Calculations on the orthorhombic NaMgF$_{3}$(001)/cubic GaP(110) heterojunction with r²SCAN+rVV10 with HSE06 band edges yield a valence offset (film less substrate) of -6.10 eV and a conduction offset (film less substrate) of 1.29 eV.